{"compound": "AgTeSe₃", "space_group": "C2/m, no. 12", "method": "r²SCAN+rVV10", "absorption cross section per unit volume of a small sphere in water from 400 to 700 nm [μm²/μm³]": 11, "absorption cross section per unit volume of a small sphere in water from 700 to 1350 nm [μm²/μm³]": 7.0}
{"compound": "Y5AgGa4", "space_group": "P4/mmm", "method": "DFT (r2SCAN)", "absorption cross section per unit volume of a small sphere in water from 400 to 700 nm [μm²/μm³]": 14, "absorption cross section per unit volume of a small sphere in water from 700 to 1350 nm [μm²/μm³]": 3.6}
{"compound": "HfTi₂Si₂", "space_group": "P4/mbm, no. 127", "method": "DFT (r2SCAN)", "absorption cross section per unit volume of a small sphere in water from 400 to 700 nm [μm²/μm³]": 14, "absorption cross section per unit volume of a small sphere in water from 700 to 1350 nm [μm²/μm³]": 5.9}
{"compound": "Ni4Pd", "space_group": "Immm", "method": "DFT (r2SCAN)", "absorption cross section per unit volume of a small sphere in water from 400 to 700 nm [μm²/μm³]": 14, "absorption cross section per unit volume of a small sphere in water from 700 to 1350 nm [μm²/μm³]": 3.1}
{"compound": "La₃RhIn₃Si₂", "space_group": "P6̄2m, no. 189", "method": "DFT (r2SCAN)", "absorption cross section per unit volume of a small sphere in water from 400 to 700 nm [μm²/μm³]": 11, "absorption cross section per unit volume of a small sphere in water from 700 to 1350 nm [μm²/μm³]": 3.4}
{"compound": "HfZrInC", "space_group": "R3m, no. 160", "method": "DFT (r2SCAN)", "absorption cross section per unit volume of a small sphere in water from 400 to 700 nm [μm²/μm³]": 14, "absorption cross section per unit volume of a small sphere in water from 700 to 1350 nm [μm²/μm³]": 6.4}
{"compound": "Mg₆Rh₅In", "space_group": "Immm, no. 71", "method": "DFT (r2SCAN)", "absorption cross section per unit volume of a small sphere in water from 400 to 700 nm [μm²/μm³]": 24, "absorption cross section per unit volume of a small sphere in water from 700 to 1350 nm [μm²/μm³]": 4.5}
{"compound": "TmNiGe₂", "space_group": "Cmcm, no. 63", "method": "DFT (r2SCAN)", "absorption cross section per unit volume of a small sphere in water from 400 to 700 nm [μm²/μm³]": 15, "absorption cross section per unit volume of a small sphere in water from 700 to 1350 nm [μm²/μm³]": 6.8}